First-principles data

Crystal & Symmetry & Method & Result \\
\hline
BaLaPtTe3 & Cmcm & r2SCAN+rVV10 & cell volume 777.1 Å³; number of atoms in the cell 24 \\
Ag$_2$ZnCoS$_3$ & Cc & HSE06+D3 & unit-cell volume 538.2 Å³; number of atoms in the cell 28 \\